Simulation summary

formula  symmetry  case  observed  functional  remark  calculated band gap [eV]
Rb3NaCe2Te6  C2/m  -  -  HSE06  -  1.45
PdAu₄In intermetallic  -  thin (100)-oriented layer, thickness ≈ 9 Å, indices referred to the ordered cell, Cu substituted for the outermost Au  -  HSE06  -  0.00
NiCoAs2S2  P21  -  -  r2SCAN  -  0.00
orthorhombic V₃CN₂  Amm2  -  -  HSE06  -  0.00
tetragonal CaTa₂Al₄ intermetallic  I4/mmm  -  -  r2SCAN  -  0.00
triclinic cesium neptunium tin bromide (CsNpSn₂Br₈)  P1̄  -  -  HSE06  -  2.97
monoclinic Ba₆Sb₂AsTe  P2₁/c  -  -  r²SCAN+rVV10  -  0.00
trigonal tantalum sulfide (Ta₅S₈)  P312  -  -  HSE06  -  0.00
monoclinic barium terbium silver sulfide (Ba₂TbAg₅S₆)  C2/m  -  -  HSE06  4f levels left out  2.20
perfluoronaphthalene (C₁₀F₈)  -  at 1 GPa  -  HSE06+D3(BJ)  -  4.03
trigonal cobalt cadmium germanide (Co₂Cd₂Ge)  P3̄m1  -  -  LDA  -  0.00
orthorhombic barium calcium mercury fluoride (BaCaHgF₆)  Imm2  -  -  DD-PBE0  -  7.39
orthorhombic BiCu₂O₂(AsO₄)  Pnma  -  -  HSE06  -  3.59
C8H8ClNO6  P-1  -  -  HSE06+D3  -  3.72
Cs2MgCl4  Pnma  -  -  HSE06  -  6.51
orthorhombic yttrium iron silicide (Y₂FeSi)  Amm2  -  -  HSE06  -  0.00
monoclinic Pt₆Mn₅Al intermetallic  C2/m  -  -  HSE06  not the ground state  0.00
antifluorite K₂OsBr₆  -  -  -  HSE06  doubtful: the run may have ended in a false, metastable or unconverged electronic or spin state  0.00
tetragonal lanthanum silver oxide (LaAgO)  P4/nmm  -  -  PBEsol  -  0.00
monoclinic strontium aluminum osmium oxide (SrAlOsO₅)  C2/c  -  -  HSE06  -  2.50
orthorhombic AlSi₃C₃N  Pmm2  -  -  HSE06  -  2.18
body-centered cubic Ni  -  -  Ni (phase not stated): band gap = 0 eV (a metal, no gap)  r²SCAN+rVV10  -  0.00
ScNaSSe  R3m  on the lattice of ScAgSSe  -  vdW-DF-cx  -  1.72
Mn  Pm-3n  -  Mn (β, P4132): band gap = 0 eV (metallic, no gap)  vdW-DF-C09  -  0.00
hexagonal CaY₂Al₆ intermetallic  P6/mmm  -  -  r2SCAN  -  0.00
cubic magnesium tin oxide (Mg₆SnO₈)  Fm3̄m  -  -  r2SCAN  -  4.66
MoSi2O6  C2/c  (001) surface, 9.7 Å film  -  HSE06  -  1.23
In2PTe  P4/mmm  -  -  HSE06  -  0.00
C6H6O6U  Pnnm  -  -  HSE06  -  4.01
SrPuO3  Imma  -  -  HSE06  -  3.09
tetragonal Sc₃PtNi₂ intermetallic  P4/mmm  -  -  HSE06  -  0.00
orthorhombic NbO(AsO₄)  Pnma  -  -  HSE06  -  3.96